Computed values

When C14H17N3S [P-1] is calculated with r2SCAN+rVV10, the ΔE_hull is 174 meV/atom, the E_coh is 4.76 eV atom⁻¹ and the mass density is 1.33 g/cm^3. When V2ZnSrO7 [P21/c, No. 14] is calculated with r2SCAN, the shear modulus G is 36.8 GPa, the Young modulus is 96.5 GPa, the Poisson's ratio is 0.31, the mass density is 4.14 g/cm^3, the hydrostatic bulk modulus is 82.7 GPa and the universal anisotropy is 0.52. We ran r2SCAN+U on Ni2Sr3O5 [Immm, No. 71] (at 300 kelvin) and found that its phonon frequency below which 50% of the heat is carried for a grain size of 100 nm is 112 cm-1 and its phonon frequency below which 90% of the heat is carried for a grain size of 100 nm is 280 cm-1. When hole transport in SbSeO3F [P21/m, No. 11] is calculated with r2SCAN + SOC, the absolute Seebeck coefficient S(T = 900 K) at doping level N = 1e+18 cm⁻³ is 804 uV/K, the absolute Seebeck coefficient S(T = 900 K) at doping level N = 1e+19 cm⁻³ is 605 uV/K, the absolute Seebeck coefficient S(T = 900 K) at doping level N = 1e+20 cm⁻³ is 408 uV/K and the absolute Seebeck coefficient S(T = 900 K) at doping level N = 1e+21 cm⁻³ is 213 uV/K. We ran r2SCAN on Al2Ni4Ca3 [C2/m, No. 12] and found that its interband ε2 at 3 eV is 8.6 and its interband ε2 at 5 eV is 3.3. When GaTaPd2 [P4/mmm, No. 123] is calculated with r2SCAN, the density of states at the Fermi energy including spin-orbit interaction is 0.56 per eV per atom. We ran r2SCAN+rVV10 on cubic La (100) on top of tetragonal NbAs (001) and found that its shortest interatomic distance across the interface is 3.19 Å. When TiMg3SrN4 [Cm, No. 8] is calculated with r2SCAN, the b-axis hole mass mh,b is 1.1 mₑ, the m* of holes at 9° from the c-axis is 1.3 mₑ and the hole effective mass mh* at 9° from the (100) normal is 3.3 mₑ.